| Crystal | Space group | Case | Theory | Remark | Result | experiment |
|---|---|---|---|---|---|---|
| covellite copper(II) sulfide | - | - | SCAN | - | E_form -0.3 eV atom⁻¹ | formation enthalpy = -53.1 kJ/mol (298 K) |
| Pd(001)/PbWO4(101) | - | - | r2SCAN+rVV10 | this method failed a lab check: a work of adhesion's change between two substrates | work of separation 0.94 J/m²; metal–substrate work of adhesion Wa (not exceeding 2σ_metal) 0.94 J/m²; contact angle (CA) 124 deg | - |
| C2 Hf4 In1 P1 | P-6m2 | - | DFT (r2SCAN) | - | real part of the dielectric constant at a wavelength of 633 nm 3.4; absorptive part ε2 of the complex permittivity for 633 nm light 17 | - |
| Ge2 Se1 Sn4 Te5 | P3m1 | - | DFT (r2SCAN) | doubtful | direction-averaged optical dielectric constant 31.43; n_avg (long-wavelength limit, mean over directions) 5.606 | - |
| Al4 N1 P3 | Cm | - | hybrid DFT (HSE06) | - | calculated energy band gap 1.3 eV | - |
| black phosphorus (P) | - | oxygen on a lattice site | hybrid DFT (HSE06) | - | (-1/0) CTL above the VBM 0.08 eV | - |
| Ti2Nb2V3Zn5 intermetallic | P-6m2 | - | DFT (PBEsol) | - | logarithmically averaged phonon energy ħω_log 18.2 meV; London magnetic penetration depth of the defect-free crystal 99 nm; superconducting coherence length in the clean limit 218 nm; product λ⟨ω²⟩ of EPC constant and mean square phonon frequency 203 meV² | - |
| TlSe-type In0.5Ga0.5Te | I4/mcm | hole transport | r2SCAN+SOC | The undoped crystal's own electrons and holes change the coefficient by 10 μV/K or more up to 10²⁰ per cm³ at 300 K, up to 10²⁰ at 600 K and up to 10²⁰ at 900 K, and the second set's often at heavier doping and lower temperature too. Those values, of which some even have their sign reversed, hang on the overlap, and on giving electrons and holes the same relaxation time. r2SCAN can close a real gap. HSE06 gives these bands a gap of 0.05 eV | thermopower at 900 K for a doping level of 1e+18 cm⁻³ -36 uV/K; thermopower at 900 K for a doping level of 1e+19 cm⁻³ -30 uV/K; thermopower at 900 K for a doping level of 1e+20 cm⁻³ 26 uV/K; thermopower at 900 K for a doping level of 1e+21 cm⁻³ 44 uV/K | - |
| SrCa12Ag6 | Im-3 | - | DFT (r2SCAN) | - | E_form -0.2 eV atom⁻¹ | - |
| mercury beryllium sulfide (HgBeS2) | I-42d | antisite mercury on the sulfur sublattice | r2SCAN with HSE06 band edges | - | number of unpaired electrons in the +2 charge state 0.00; number of unpaired electrons in the +1 charge state 1; number of unpaired electrons in the -1 charge state 1 | - |
| delafossite CuRhO2 | R-3m | rhodium self-interstitial | r2SCAN with HSE06 band edges | - | (+1/+2) CTL above the VBM 0.49 eV; (+1/+2) CTL below the CBM 1.76 eV; (0/+1) CTL above the VBM 1.11 eV; (0/+1) CTL below the CBM 1.14 eV | - |
| dysprosium iridium germanide (Dy4Ir7Ge6) | Im-3m | - | DFT (r2SCAN) | - | E_form -1.0 eV atom⁻¹ | - |